r2SCAN gives Sb2O3 (Fd-3m, no. 227) a volume of the conventional unit cell (Z = 16) of 1442 Å³.
OFR2 predicts that K2Cu2SeTe (P-6m2) has a unit cell volume of 153.3 Å³ and a number of formula units Z of 1.
PBEsol predicts that AlAg2 (C2/c, no. 15) has a volume of the unit cell of 193.1 Å³ and a number of atoms in the cell of 12.
WC gives Nb2MoZr2N5 (R3m, no. 160) a cell volume (hexagonal axes, 30 atoms) of 329.6 Å³.
HSE06+D3 gives La2Se3 (Pnma) a unit-cell volume of 534.2 Å³ and a number of atoms in the cell of 20.
r2SCAN+U predicts that V10BaO15 (Cmce, no. 64) has a unit cell volume (Z = 4) of 1124 Å³ and a volume per atom of 10.81 Å³.
r2SCAN+rVV10 gives CuAcCl4 (I41/a, no. 88) a cell volume V (24 atoms) of 605.5 Å³.
r2SCAN+D3(BJ) predicts that C4H6O2S2 (P-1, no. 2) has a unit-cell volume of 292.7 Å³ and a number of formula units Z of 2.
PBEsol gives Mg3ZrAu2 (Pmc21) a unit cell volume of 226.4 Å³ and a number of formula units Z of 2.
PBEsol gives FeSe (P63/mmc) a cell volume V of 60.11 Å³ and a number of formula units Z of 2.
LDA gives InGaS2 (Ima2) a cell volume of 358.6 Å³ and a number of atoms in the cell of 16.
r2SCAN gives PtFe2 (Fd-3m, no. 227) a unit cell volume (24 atoms) of 311.0 Å³.
MACE-MPA-0 (machine-learned potential) gives SnCdO3 (C2/m, no. 12) a cell volume V (20 atoms) of 289.7 Å³ and a volume per atom of 14.48 Å³.
PBE+U predicts that Zn2Mn4K2O7 (P42/mnm, no. 136) has a conventional cell volume (Z = 2) of 437.1 Å³.
r2SCAN gives MgKAsO4 (Pna21, no. 33) a unit cell volume (Z = 4) of 444.1 Å³.
PBEsol predicts that Ga3Y (Pm-3m, no. 221) has a volume of the unit cell of 74.52 Å³ and a number of formula units Z of 1.
AM05 gives Mg3PbSeTe3 (Pmm2, no. 25) a unit cell volume (8 atoms) of 279.8 Å³.
MACE-MPA-0 (machine-learned potential) gives Nb2MgO6 (C2/m, no. 12) (remark: doubtful: the cells may differ in a second way, such as a distortion that only some of them made, so their differences needn't come from the stated change) a unit cell volume of 233.9 Å³ and a number of formula units Z of 2.
r2SCAN+rVV10 gives Y2SrSi3O10 (P-1, no. 2) a unit cell volume (32 atoms) of 406.1 Å³.
PET-OMat-S (machine-learned potential) gives TiBaP2 (R-3m, no. 166) a volume of the conventional unit cell (hexagonal axes, 12 atoms) of 275.7 Å³.
LDA predicts that SiSn (R-3m, no. 166) has a unit cell volume (hexagonal axes) of 314.0 Å³ and a number of formula units Z of 6.
PBEsol predicts that Co2HfSi (P4/mmm, no. 123) has a unit-cell volume of 49.86 Å³ and a number of formula units Z of 1.
r2SCAN gives Al3NPAs (P3m1, no. 156) a conventional cell volume of 105.6 Å³ and a number of atoms in the cell of 6.
r2SCAN predicts that HfTiGe2O8 (Cmm2) has a unit cell volume of 249.4 Å³, a number of atoms in the cell of 24 and a volume per atom of 10.39 Å³.